We ran r2SCAN+U on Y₆V₅SiO₂₄ (I4̄m2) and found that its unit-cell volume (Z = 2) is 950.4 Å³.
We ran DFT-r2SCAN on Ba₂AsF (Pmmn) and found that its conventional cell volume (Z = 2) is 255.0 Å³.